First-principles data

Q: What does r²SCAN+rVV10 give for a BiGeTe$_3$(0001) slab (P$\bar{3}$1m) (terminated by 3 Te over Ge)?
A: The E$_{cleav}$ is 17.7 meV/Å² and the scalar surface stress ½ Tr f (positive if tensile) is 0.1 N/m.